Calculated properties

According to DFT-r2SCAN, Ca₃Cu₃ZnAl (Cmc2₁) has an average volume per atom of 20.8 Å3/atom.